Simulation summary

At the rev-vdW-DF2 level, Co1 Ru1 Si2 (P2_1) (remark: other calculations of this phase find no net moment) shows a total spin moment per formula unit of 0.65 μB. According to r2SCAN, InFeGa (Cmcm) (remark: another spin order may be lower) has a net moment of 1.99 μB/formula unit. At the r²SCAN+U level, copper(I) chromite (Pnma) shows a net moment of 0.00 μB/formula unit. According to r2SCAN, Ga2 O9 Sn2 Ti2 (Pbam) has a magnetic moment per formula unit of 0.00 μB. According to PBE, Hf1 La2 O5 (C2/c) has a net moment of 0.00 μB per formula unit. According to r2SCAN, Mn3 O8 Ru1 Zn2 (P-1) (remark: the magnetic order is undecided) has a magnetic moment of 3.00 μB per formula unit. According to r²SCAN+rVV10, bismuth iron molybdate (C2/c) (remark: in its own antiferromagnetic order) has a net magnetic moment of 0.00 μB/formula unit. At the r2SCAN level, Ba3 O6 Ti2 (I4/mmm) shows a total magnetic moment of 0.00 μB/formula unit. At the r²SCAN+rVV10 level, beryllium diboride (Cmcm) shows a total spin moment of 0.00 μB/formula unit. At the PBEsol level, BaIrPtO6 (P312) (remark: other calculations of this phase find no net moment) shows a total magnetic moment per formula unit of 2.36 μB. At the r2SCAN level, Na2 Sb1 (P-62m) shows a net magnetic moment of 0.00 μB/formula unit. According to PBE, Pd5 Rh2 Ru1 (P4/mmm) has a total spin moment per formula unit of 0.00 μB. At the HSE06 level, Mn3 Nb2 Si1 (R-3m) (remark: another spin order may be lower) shows a magnetic moment of 8.00 μB per formula unit. At the r²SCAN+U+rVV10 level, calcium manganese oxide (Pnma) shows a magnetic moment of 0.00 μB per formula unit. At the r2SCAN level, Cs4Tl2O (R-3m) (remark: the magnetic order is undecided) shows a net moment of 0.67 μB/formula unit. According to r²SCANh, Ga3 In1 N4 (Cm) has a total spin moment per formula unit of 0.00 μB. According to r²SCAN+rVV10, SnRuS (P21/c) has a total spin moment per formula unit of 0.00 μB. According to PBEsol, Mn1 Mo1 O6 Sc2 (R3) (remark: doubtful; another spin order may be lower) has a total magnetic moment per formula unit of 3.0 μB. At the r²SCAN+rVV10 level, Cu4 Ge1 Ni2 O10 Si1 (Cm) (remark: another spin order may be lower) shows a magnetic moment of 8.00 μB per formula unit. According to r2SCAN, In2 Li1 P2 (R-3m) has a total magnetic moment per formula unit of 0.00 μB. According to r2SCAN, Ba4 Ge4 Mn1 Zn3 (I-42m) (remark: another spin order may be lower) has a magnetic moment per formula unit of 4.62 μB. At the r²SCAN+U level, Cs4FeIrO6 (C2) shows a total spin moment per formula unit of 0.00 μB. According to r2SCAN, Cu1 Si2 Ti2 (C2/m) has a total magnetic moment of 0.00 μB per formula unit. According to r2SCAN, In4 P4 S1 Zn1 (R3m) has a magnetic moment of 0.00 μB/formula unit.